At the r2SCAN+rVV10 level, C6H12N2O6P2Zn2 in P2_1/c shows a hole mass (along b) of 11 m_e, a hole mass (at 9° from [101]) of 12 m_e and a hole mass (at 18° from [10−1]) of 46 m_e. According to r2SCAN, Rb4TlF5 in I4 has a hole mass (in the ab plane) of 20 m_e and a hole mass (along c) of 0.72 m_e. According to r2SCAN+U, Fe(SeO3)2 in P2_1/c has a hole mass (at 18° from c) of 1.7 m_e, a hole mass (along b) of 2.5 m_e and a hole mass (at 18° from the normal to the bc plane) of 4.0 m_e. At the r2SCAN+U level, BaYCo4O7 in Cmc2_1 shows a hole mass (along a) of 2.4 m_e and a hole mass (along c) of 5.4 m_e. According to r2SCAN+rVV10, C17H17ClIN3O in Cc has a hole mass (at 2° from the normal to the ab plane) of 23 m_e and a hole mass (at 2° from a) of 46 m_e. According to r2SCAN+rVV10, Ta3SIBr6 in P3m1 has a hole mass (in the ab plane) of 6.0 m_e and a hole mass (along c) of 7.2 m_e. At the r2SCAN+rVV10 level, K3PrDy2Te6 in C2/m shows a hole mass (along a) of 0.38 m_e, a hole mass (along b) of 0.39 m_e and a hole mass (normal to the ab plane) of 2.1 m_e. At the r2SCAN+rVV10 level, ordered Mg0.5Zn0.5Se in P-4m2 shows a hole mass (in the ab plane) of 0.90 m_e and a hole mass (along c) of 1.0 m_e.